First-principles data

r²SCAN+U gives V2O3 in Iba2, #45 a hole mass (along a) of 25 m_e, a hole mass (along b) of 29 m_e and a hole mass (along c) of 30 m_e.

r²SCAN+U gives Ce2AcUO8 in Pmmm, #47 a hole mass (along b) of 11 m_e and a hole mass (along a) of 20 m_e.

r²SCAN+U+rVV10 predicts that Rb6Mn3Cl14 in P3, #143 has a hole mass (in the ab plane) of 18 m_e and a hole mass (along c) of 6.5 m_e.

r2SCAN gives CsBrF4 in Immm, #71 a hole mass (along b) of 2.6 m_e and a hole mass (along a) of 3.2 m_e.

r2SCAN gives RbHo2Cu3S5 in Cmcm a hole mass (along a) of 0.84 m_e, a hole mass (along c) of 1.4 m_e and a hole mass (along b) of 2.9 m_e.

r²SCAN+rVV10 gives K2UPu2Se6 in C2/m, #12 a hole mass (along b) of 0.81 m_e and a hole mass (along a) of 1.2 m_e.

r²SCAN+rVV10 predicts that Sc2Se3 in R-3m has a hole mass (in the ab plane) of 1.5 m_e and a hole mass (along c) of 0.38 m_e.

r2SCAN predicts that LiBiCu2F8 in I422, #97 has a hole mass (in the ab plane) of 22 m_e.

r2SCAN gives Rb2K2RuO4 in C2/m, #12 a hole mass (at 16° from [101]) of 42 m_e.

r²SCAN+U gives AlTiW2O8 in P-1, #2 a hole mass (at 5° from a) of 5.5 m_e, a hole mass (at 19° from the normal to the ac plane) of 36 m_e and a hole mass (at 20° from c) of 39 m_e.

r2SCAN gives BaSbF7 in P-1, #2 a hole mass (along a) of 1.1 m_e.

r2SCAN predicts that CmNbO4 in P2/c has a hole mass (at 11° from the normal to the ab plane) of 6.0 m_e, a hole mass (at 11° from a) of 9.7 m_e and a hole mass (along b) of 11 m_e.

r²SCAN+rVV10 predicts that CmS2Br2 in C2/m has a hole mass (at 5° from c) of 8.4 m_e and a hole mass (along b) of 25 m_e.

r2SCAN predicts that NaTlPdF6 in P42nm, #102 has a hole mass (in the ab plane) of 11 m_e.

r²SCAN+rVV10 predicts that K2RuONI5 in Pnma, #62 has a hole mass (along b) of 0.83 m_e, a hole mass (along a) of 2.2 m_e and a hole mass (along c) of 2.2 m_e.

r²SCAN+rVV10 gives C12H11Br2HgN3O2 in P-1, #2 a hole mass (at 12° from b) of 18 m_e and a hole mass (at 29° from the normal to the bc plane) of 26 m_e.

r²SCAN+rVV10 predicts that CuOF2 in C2/m has a hole mass (along a) of 3.9 m_e and a hole mass (along b) of 17 m_e.

r2SCAN predicts that SrNbO2N in I4/mcm has a hole mass (in the ab plane) of 2.5 m_e and a hole mass (along c) of 0.15 m_e.

r²SCAN+rVV10 predicts that TlNpCl6 in P-31c has a hole mass (in the ab plane) of 2.1 m_e and a hole mass (along c) of 1.6 m_e.

r²SCAN+rVV10 gives C6H12CuN6O10 in P-1, #2 a hole mass (at 5° from c) of 13 m_e.

r2SCAN predicts that Na2HPO4 in P21, #4 has a hole mass (along b) of 9.5 m_e, a hole mass (normal to the bc plane) of 13 m_e and a hole mass (along c) of 34 m_e.

r²SCAN+rVV10 gives RbKPb2As2 in P3m1, #156 a hole mass (in the ab plane) of 0.64 m_e and a hole mass (along c) of 0.27 m_e.

r²SCAN+rVV10 predicts that C7H8AgN3O4 in P-1 has a hole mass (at 8° from a) of 6.1 m_e, a hole mass (at 19° from [01−1]) of 19 m_e and a hole mass (at 16° from [111]) of 34 m_e.

r²SCAN+rVV10 gives Rb2Tl3GaBr6 in C2/m, #12 a hole mass (along c) of 0.51 m_e, a hole mass (along b) of 0.59 m_e and a hole mass (normal to the bc plane) of 13 m_e.